Computed values

At the HSE06 with spin-orbit coupling where it matters, over all directions level, rhombohedral BaSr₂(AsO₄)₂ (R-3m, No. 166) shows a conduction-band effective mass of 0.41 mₑ.
At the r²SCAN+D3(BJ) level, trigonal PoAsBr (P3m1, No. 156) shows a conduction-band effective mass of 0.19 mₑ.